- BaRh2Ge2 (No. 139): DFT-r2SCAN total magnetic moment 0.00 μB per formula unit
- WMoO6 (No. 13): DFT-HSE06 total magnetic moment 0.00 μB per formula unit
- CsCu6O8 (No. 65): DFT-r2SCAN total magnetic moment 0.00 μB per formula unit
- NiRuF6 (No. 148): r2SCAN+U+rVV10 total magnetic moment 0.00 μB per formula unit
- CaZn4O5 (No. 8): DFT-r2SCAN total magnetic moment 0.00 μB per formula unit
- HgMnS2 (No. 8): RPBE total magnetic moment 0.00 μB per formula unit
- CoZr3S6 (No. 8): DFT-r2SCAN (remark: the magnetic order is undecided) total magnetic moment 1.0 μB per formula unit
- K2P2S6 (No. 71): r2SCAN+rVV10 total magnetic moment 0.00 μB per formula unit
- Bi3WO7 (C2): r2SCAN+rVV10 total magnetic moment 0.00 μB per formula unit
- Ni2SeO (P4/mmm): revPBE (remark: doubtful; another spin order may be lower) total magnetic moment 1.13 μB per formula unit
- Ta2MoN5 (No. 2): DFT-r2SCAN total magnetic moment 0.00 μB per formula unit
- TaMnB4 (No. 47): DFT-PBEsol total magnetic moment 0.00 μB per formula unit
- Cd2Mn3CrO8 (No. 148): DFT-r2SCAN (remark: the magnetic order is undecided) total magnetic moment 7.0 μB per formula unit
- Li3Ba4CuAs4 (P63/mmc): DFT-r2SCAN total magnetic moment 0.00 μB per formula unit
- Li10Mn3F16 (No. 166): DFT-r2SCAN (remark: another spin order may be lower) total magnetic moment 4.99 μB per formula unit
- Cs2LuGaO4 (No. 36): r2SCANh total magnetic moment 0.00 μB per formula unit
- Zn3SiAs2Se2 (No. 115): DFT-HSE06 total magnetic moment 0.00 μB per formula unit
- W3Mo2O15 (No. 161): r2SCAN+U+rVV10 total magnetic moment 0.00 μB per formula unit
- WN (Fm-3m): DFT-r2SCAN total magnetic moment 0.00 μB per formula unit
- CsRb3Mn2Sb4 (No. 38): DFT (LDA) (remark: another spin order may be lower) total magnetic moment 7.08 μB per formula unit
- BaPb2Cl6 (Pnma): HSEsol total magnetic moment 0.00 μB per formula unit
- SrGa2Br5Cl (No. 19): r2SCAN+rVV10 total magnetic moment 0.00 μB per formula unit
- Hf4Fe7Ge6 (No. 229): DFT-r2SCAN total magnetic moment 0.00 μB per formula unit
- Ba2Cu2Cr2TeS5 (No. 6): DFT-HSE06 (remark: another spin order may be lower) total magnetic moment 6.0 μB per formula unit